{"compound": "Cs₃LiTh₂S₆", "space_group": "C2/m, monoclinic", "method": "r2SCAN+rVV10", "energy above the convex hull [meV/atom]": 27, "cohesive energy [eV per atom]": 4.86, "density [g cm⁻³]": 4.84, "E_form (SOC) [eV per atom]": -1.931}
{"compound": "Yb₄Mg₄Fe₃H₂₂", "space_group": "P-43m, cubic", "method": "HSE06 + spin-orbit coupling", "undoped Seebeck coefficient at 900 K in the density-of-states scattering model [μV K⁻¹]": -682}